- KPF6 (Fm-3m): r2SCAN shifted to the HSE06 gap direct absorption onset at α = 10 μm⁻¹ 11.00 eV, direct absorption coefficient at 589 nm 0.00 per μm, ideal solar conversion efficiency of a 0.5 micron thick PV cell without phonon-assisted absorption 0.0 %
- Bi2FeSbO8 (Cmmm): r2SCAN+U occupation n_5s per Sb atom 0.7, Sb 5s-band center vs. EF (occupied states) -9.28 eV, occupation n_5p per Sb atom 1.1, Sb 5p-band center vs. EF (occupied states) -5.83 eV, occupation n_2p per O atom 5.0, O 2p-band center vs. EF (occupied states) -3.79 eV